Cd2HgZnTe4 (space group Cm, No. 8) by PET-MAD-S 1.6 (machine-learned potential) => cell volume 535.7 Å³, number of formula units Z 2
CuNb3O8 (space group C2/c, No. 15) by MACE-MPA-0 (machine-learned potential) => cell volume (Z = 4) 586.0 Å³
Ba4S3O (space group C2/m, No. 12) by PET-MAD-S 1.6 (machine-learned potential) => cell volume 469.2 Å³, number of formula units Z 2, volume per atom 29.32 Å³
Nb9Co4Ge (space group I4/mcm, No. 140) by DFT-r2SCAN => cell volume (56 atoms) 872.5 Å³
Ag2HgSiTe4 (space group Pmn21) by DFT-r2SCAN => cell volume (Z = 2) 505.2 Å³
Sr2IrSi (space group R3m, No. 160) by r2SCAN+rVV10 => cell volume (hexagonal axes, Z = 3) 372.1 Å³
L12 PtAu3 (space group Pm-3m, No. 221) by EAM (force field) => cell volume 65.73 Å³, number of formula units Z 1
K7Au5Sb4O16 (space group P2, No. 3) by DFT-PBEsol => cell volume (Z = 1) 500.5 Å³, volume per atom 15.64 Å³
Ba2AgB2S6 (space group C2/m) by DFT-PBEsol => cell volume (Z = 2) 489.8 Å³, volume per atom 22.26 Å³
La2ReO6 (space group P21/c, No. 14) by DFT-r2SCAN => cell volume (Z = 2) 269.8 Å³
NaBeAs (space group P63/mmc, No. 194) by DFT-PBE => cell volume 114.7 Å³, number of atoms in the cell 6
Mn5FeAl2 (space group P-4m2, No. 115) by r2SCAN+rVV10 => cell volume (8 atoms) 103.6 Å³
Cs2FeCrS4 (space group C2/m) by r2SCAN+rVV10 => cell volume (Z = 4) 916.8 Å³
P3AsS6 (space group P21/m, No. 11) by rev-vdW-DF2 => cell volume 412.8 Å³, number of atoms in the cell 20
MnTh2N4 (space group I4/mmm, No. 139) by DFT-r2SCAN => cell volume 181.3 Å³, number of atoms in the cell 14
CaPtCu2 (space group R3m, No. 160) by DFT-HSE06 => cell volume (hexagonal axes) 232.6 Å³, number of formula units Z 3, volume per atom 19.39 Å³